DFT results

r2SCAN+U run on NdVO3 (P-1) finished: net moment of the non-4f electrons = 0.00 μB per formula unit
r2SCAN run on tetragonal TmCo2Ge2 (#139) finished: net moment of the non-4f electrons = 0.00 μB per formula unit
r2SCAN run on hexagonal TmCo4B (#191) finished: net moment of the non-4f electrons = 4.51 μB per formula unit, magnetisation excluding the 4f contribution = 0.73 T, P(EF) in % without 4f magnetic moments = -31
r2SCAN run on orthorhombic TbFeC2 (#38) finished: net moment of the non-4f electrons = 0.00 μB per formula unit
r2SCAN run on tetragonal Pr5Si4 (#92) finished: net moment of the non-4f electrons = 1.96 μB per formula unit, magnetisation excluding the 4f contribution = 0.094 T, P(EF) in % without 4f magnetic moments = 21
r2SCAN run on tetragonal DyMn4Al8 (#139) finished: net moment of the non-4f electrons = 0.00 μB per formula unit
r2SCAN run on NdCrB4 (Pbam) finished: net moment of the non-4f electrons = 0.00 μB per formula unit
r2SCAN+rVV10 run on Ho5Bi3 (Pnma) finished: net moment of the non-4f electrons = 0.19 μB per formula unit, magnetisation excluding the 4f contribution = 0.010 T, P(EF) in % without 4f magnetic moments = 7
r2SCAN run on trigonal PmScNpO6 (#163) finished: net moment of the non-4f electrons = 1 μB per formula unit, magnetisation excluding the 4f contribution = 0.090 T
r2SCAN run on orthorhombic Dy3Co6Sn5 (#71) finished: net moment of the non-4f electrons = 0.00 μB per formula unit
r2SCAN run on Sm3NiGaS7 (P63) finished: net moment of the non-4f electrons = 0.00 μB per formula unit